Computed values

With DFT-r2SCAN, we obtain for AuGa (Pnma) a spectral reflectance R(λ) at 450 nm of 73 %, a spectral reflectance R(λ) at 550 nm of 74 %, a spectral reflectance R(λ) at 633 nm of 74 % and a spectral reflectance R(λ) at 650 nm of 74 %.
Calculations on Ca2MgNi4P3 (P-4m2) with DFT-r2SCAN yield a spectral reflectance R(λ) at 450 nm of 36 %, a spectral reflectance R(λ) at 550 nm of 49 %, a spectral reflectance R(λ) at 633 nm of 54 % and a spectral reflectance R(λ) at 650 nm of 54 %.